compound & symmetry & system & functional & Sb Mössbauer quadrupole coupling constant e²qQ [mm/s] & electric field gradient V$_{zz}$ at Sb [×10²¹ V/m²] & electric field gradient asymmetry η at the antimony nucleus \\
\hline
MoSbO5 & P21/c & 121Sb Mössbauer spectrum & r²SCAN & 4.25 & -9.69 & 0.23 \\